{"compound": "Pd8Cu", "space_group": "I4/mmm", "method": "r²SCAN+rVV10", "volume of the conventional unit cell [Å³]": 258.9, "number of atoms in the cell": 18, "volume per atom [Å³]": 14.38}
{"compound": "La₂N₂Pd", "space_group": "#139", "method": "r²SCAN", "volume of the unit cell [Å³]": 178.7, "number of formula units Z": 2}
{"compound": "Ba₄Be₃Si₂₀", "space_group": "#223", "method": "r²SCAN", "unit cell volume (Z = 2) [Å³]": 1084, "volume per atom [Å³]": 20.07}
{"compound": "Ru4Zr3Ge", "space_group": "Im-3m", "method": "rev-vdW-DF2", "cell volume [Å³]": 260.8, "number of formula units Z": 2, "volume per atom [Å³]": 16.30}
{"compound": "O₂SnV", "space_group": "#166", "method": "CHGNet 0.3.0 (machine-learned potential)", "unit cell volume (hexagonal axes) [Å³]": 171.7, "number of atoms in the cell": 12}
{"compound": "Mg4SnZnO6", "space_group": "C2/m", "method": "r²SCAN+D3(BJ)-ATM", "cell volume V [Å³]": 251.8, "number of formula units Z": 2}
{"compound": "AlAs₃In₂", "space_group": "#44", "method": "AM05", "cell volume V (12 atoms) [Å³]": 319.9}
{"compound": "CsCl-type CuPd", "method": "r²SCAN", "cell volume V [Å³]": 26.58, "number of atoms in the cell": 2, "volume per atom [Å³]": 13.29}
{"compound": "Cd₃S₂Se", "space_group": "#157", "method": "Stillinger-Weber (force field)", "unit-cell volume [Å³]": 309.1, "number of formula units Z": 2}
{"compound": "Sc2Pd4Zn3", "space_group": "C2/m", "method": "r²SCAN", "unit cell volume [Å³]": 278.8, "number of formula units Z": 2}
{"compound": "RuCo2NiGe2", "space_group": "P3m1", "method": "GGA-PBEsol", "cell volume (Z = 1) [Å³]": 71.12}
{"compound": "Au₂NiSn", "space_group": "#129", "method": "GGA-PBEsol", "conventional cell volume (Z = 2) [Å³]": 130.6}